Formula; Space group; Theory; Result
K3Fe2Sc(SeO3)6; P-31m; r²SCAN; "volume of the unit cell 551.1 Å³; number of atoms in the cell 30"
Cs3Co2O5; #1; r²SCAN+U; "volume of the unit cell (Z = 1) 199.5 Å³; volume per atom 19.95 Å³"